Computed values

formula, space group, case, theory, remark, result
4H-SiC, -, defect pair of antisite Si on the C sublattice and a P substitutional on C, HSE06, -, binding energy (positive if they attract) (Fermi level at the valence band's top) -0.24 eV; binding energy (positive if they attract) (Fermi level at mid-gap) -0.01 eV; binding energy (positive if they attract) (Fermi level at the conduction band's bottom) -0.01 eV; binding energy (positive if they attract) (between neutral defects) -0.01 eV
molybdenite (MoS2), "P63/mmc, hexagonal", defect pair of a Mo vacancy and a P substitutional on S, HSE06, P_S–v_Mo(0) can rearrange into a lower defect; P_S–v_Mo can rearrange into a lower defect, binding energy (positive if they attract) (P_S(-1) + v_Mo(0) + h⁺ → P_S–v_Mo(0)) 1.73 eV
GaN, -, defect pair of an In substitutional on Ga and an Al substitutional on Ga, HSE06, -, binding energy (positive if they attract) (Al_Ga(0) + In_Ga(0) → Al_Ga–In_Ga(0)) 0.03 eV
β-Si3N4, -, defect pair of a N vacancy and a P substitutional on Si, HSE06, P_Si–v_N can rearrange into a lower defect; some electrons of P_Si(-3) may be the host's own, binding energy (positive if they attract) (Fermi level at the conduction band's bottom) 0.85 eV
zircon-type HfSiO4, -, defect pair of a H interstitial defect and a H interstitial defect, PBE0, -, binding energy (positive if they attract) (H_i(+1) + H_i(+1) → H_i–H_i(+2)) -0.25 eV; binding energy (positive if they attract) (H_i(-1) + H_i(+1) → H_i–H_i(0)) 1.55 eV; binding energy (positive if they attract) (H_i(-1) + H_i(-1) → H_i–H_i(-2)) 0.03 eV
monoclinic HfO2, "P21/c, monoclinic", defect pair of a Mg substitutional on Hf and a C substitutional on O, HSE06, -, binding energy (positive if they attract) (Fermi level at mid-gap) 3.21 eV; binding energy (positive if they attract) (Fermi level at the conduction band's bottom) -1.52 eV; binding energy (positive if they attract) (between neutral defects) 5.25 eV
GaAs, -, defect pair of a S substitutional on As and antisite As on the Ga sublattice, r²SCAN, -, binding energy (positive if they attract) (As_Ga(0) + S_As(+1) → As_Ga–S_As(+1)) 0.83 eV
alpha-quartz SiO2, -, defect pair of a Mg substitutional on Si and a C substitutional on O, HSE06, C_O–Mg_Si(-4) may not be converged, binding energy (positive if they attract) (Fermi level at the conduction band's bottom) -3.93 eV
monoclinic ZrO2, P21/c, Cl on O's site next to Nb on Zr's site, PBE0, the host may rearrange around Cl_O(+3), binding energy (positive if they attract) (Cl_O(+3) + Nb_Zr(+1) → Cl_O–Nb_Zr(+4)) -0.46 eV
ordered Hf0.5Zr0.5O2, "Pc, monoclinic", "defect pair of a Si substitutional on Hf and an Al substitutional on Zr, an ordered alloy", r²SCAN, -, binding energy (positive if they attract) (Al_Zr(-1) + Si_Hf(+1) → Al_Zr–Si_Hf(0)) 0.65 eV; binding energy (positive if they attract) (Al_Zr(-1) + Si_Hf(0) → Al_Zr–Si_Hf(-1)) 0.55 eV
alpha-Al2O3, "R-3c, rhombohedral", defect pair of a Ti substitutional on Al and a Mg substitutional on Al, r²SCAN, -, binding energy (positive if they attract) (Mg_Al(-1) + Ti_Al(+1) → Mg_Al–Ti_Al(0)) 0.58 eV; binding energy (positive if they attract) (Mg_Al(-1) + Ti_Al(0) → Mg_Al–Ti_Al(-1)) 0.10 eV; binding energy (positive if they attract) (Mg_Al(-1) + Ti_Al(-1) → Mg_Al–Ti_Al(-2)) -0.47 eV
AlAs, -, defect pair of an As vacancy and an Al vacancy, HSE06, v_Al can rearrange into a lower defect, binding energy (positive if they attract) (v_Al(0) + v_As(+2) → v_Al–v_As(+2)) 2.25 eV; binding energy (positive if they attract) (v_Al(0) + v_As(+1) → v_Al–v_As(+1)) 2.23 eV; binding energy (positive if they attract) (v_Al(-1) + v_As(+1) → v_Al–v_As(0)) 2.42 eV; binding energy (positive if they attract) (v_Al(-3) + v_As(+1) → v_Al–v_As(-2)) 2.45 eV
monoclinic InGaZnO4, "P2/m, monoclinic", "defect pair of a Hf substitutional on In and an Al substitutional on Ga, an ordered alloy", HSE06, -, binding energy (positive if they attract) (Fermi level at the valence band's top) 0.06 eV; binding energy (positive if they attract) (Fermi level at mid-gap) 0.06 eV; binding energy (positive if they attract) (Fermi level at the conduction band's bottom) 0.06 eV; binding energy (positive if they attract) (between neutral defects) 0.06 eV
monoclinic Ga2O3, -, defect pair of a N substitutional on O and a Be substitutional on Ga, PBE0, Be_Ga–N_O(+4) has rearranged away from the named sites; Be_Ga–N_O(+4) may not be converged; the host may rearrange around Be_Ga–N_O(+4), binding energy (positive if they attract) (Be_Ga(0) + N_O(+4) → Be_Ga–N_O(+4)) 2.35 eV
diamond cubic Si, Fd-3m, N on Si's site next to N on Si's site, HSE06, -, binding energy (positive if they attract) (N_Si(0) + N_Si(0) → N_Si–N_Si(0)) 2.67 eV
zinc-blende GaP, F-43m, Te on P's site next to Te on P's site, HSE06, -, binding energy (positive if they attract) (Te_P(+1) + Te_P(+1) → Te_P–Te_P(+2)) -0.35 eV
2H-WSe2, -, defect pair of a W vacancy and a P substitutional on Se, HSE06, P_Se–v_W(0) can rearrange into a lower defect; P_Se–v_W can rearrange into a lower defect, binding energy (positive if they attract) (P_Se(0) + v_W(0) → P_Se–v_W(0)) 0.84 eV
Ge, -, defect pair of a substitutional P atom and a substitutional C atom, r²SCAN, -, binding energy (positive if they attract) (C_Ge(0) + P_Ge(+1) → C_Ge–P_Ge(+1)) -0.43 eV
zircon (ZrSiO4), -, defect pair of a Si vacancy and a F substitutional on O, HSE06, F_O–v_Si(+1) can rearrange into a lower defect; the host may rearrange around F_O–v_Si(+1); F_O–v_Si can rearrange into a lower defect; v_Si(0) can rearrange into a lower defect; the host may rearrange around v_Si(0); v_Si can rearrange into a lower defect, binding energy (positive if they attract) (F_O(+1) + v_Si(0) → F_O–v_Si(+1)) 2.00 eV
ZnO, -, defect pair of a Cu substitutional on Zn and a Cl substitutional on O, r²SCAN, -, binding energy (positive if they attract) (Cl_O(+1) + Cu_Zn(0) → Cl_O–Cu_Zn(+1)) 0.42 eV
CuAu-I ordered InGaAs2, P-4m2, "vacancy of As next to a vacancy of Ga, an ordered alloy", HSE06, v_Ga can rearrange into a lower defect, binding energy (positive if they attract) (v_As(+1) + v_Ga(-1) → v_As–v_Ga(0)) 1.81 eV; binding energy (positive if they attract) (v_As(+1) + v_Ga(-3) → v_As–v_Ga(-2)) 1.79 eV
zinc-blende ZnSe, F-43m, Cl on Se's site next to a vacancy of Se, HSE06, the host may rearrange around Cl_Se–v_Se(+1), binding energy (positive if they attract) (Fermi level at mid-gap) -0.12 eV
cuprite Cu2O, -, defect pair of a Cu vacancy and a Cl substitutional on O, HSE06, the host may rearrange around Cl_O(-1), binding energy (positive if they attract) (Fermi level at the conduction band's bottom) 0.58 eV
cubic diamond (C), -, defect pair of a substitutional P atom and a substitutional Mg atom, HSE06, -, binding energy (positive if they attract) (Fermi level at the valence band's top) 0.27 eV; binding energy (positive if they attract) (Fermi level at mid-gap) 1.50 eV; binding energy (positive if they attract) (Fermi level at the conduction band's bottom) 0.93 eV; binding energy (positive if they attract) (between neutral defects) 4.21 eV
zinc-blende Si0.5Ge0.5, -, "defect pair of a F interstitial defect and a Ge vacancy, an ordered alloy", HSE06, v_Ge–F_i can rearrange into a lower defect; v_Ge(0) can rearrange into a lower defect; F_i can rearrange into a lower defect, binding energy (positive if they attract) (v_Ge(0) + F_i(-1) → v_Ge–F_i(-1)) 2.87 eV
zinc-blende BN, -, defect pair of a H interstitial defect and a Be substitutional on B, r²SCAN, -, binding energy (positive if they attract) (Be_B(-1) + H_i(+1) → Be_B–H_i(0)) 1.72 eV; binding energy (positive if they attract) (Be_B(-1) + H_i(-1) → Be_B–H_i(-2)) -0.29 eV
CdTe, -, defect pair of a Cd vacancy and an In substitutional on Cd, r²SCAN, -, binding energy (positive if they attract) (In_Cd(+1) + v_Cd(-2) → In_Cd–v_Cd(-1)) 0.63 eV
hexagonal La2O3, P-3m1, N on O's site next to Sr on La's site, PBE0, the host may rearrange around N_O–Sr_La(+4); N_O–Sr_La(+4) may not be converged; the host may rearrange around N_O(+5); N_O(+5) may not be converged, binding energy (positive if they attract) (N_O(+5) + Sr_La(-1) → N_O–Sr_La(+4)) 1.27 eV
bixbyite Y2O3, -, defect pair of the O self-interstitial and the O self-interstitial, HSE06, O_i–O_i(-4) is lower with its parts further apart, binding energy (positive if they attract) (O_i(-2) + O_i(-2) → O_i–O_i(-4)) -1.29 eV
alpha-quartz GeO2, "P3121, trigonal", defect pair of a N substitutional on O and a Hf substitutional on Ge, r²SCAN, the host may rearrange around Hf_Ge–N_O(+2); the host may rearrange around N_O(+2), binding energy (positive if they attract) (Hf_Ge(0) + N_O(+2) → Hf_Ge–N_O(+2)) 0.78 eV
AlN, -, defect pair of a Ge substitutional on Al and a Ca substitutional on Al, HSE06, -, binding energy (positive if they attract) (Fermi level at the valence band's top) -0.14 eV; binding energy (positive if they attract) (Fermi level at mid-gap) 0.59 eV; binding energy (positive if they attract) (Fermi level at the conduction band's bottom) -0.15 eV; binding energy (positive if they attract) (between neutral defects) 4.80 eV
MgO, -, defect pair of an O vacancy and a F substitutional on O, PBE0, -, binding energy (positive if they attract) (F_O(+1) + v_O(+2) → F_O–v_O(+3)) -0.84 eV; binding energy (positive if they attract) (F_O(+1) + v_O(+1) → F_O–v_O(+2)) -0.44 eV; binding energy (positive if they attract) (F_O(+1) + v_O(0) → F_O–v_O(+1)) 0.04 eV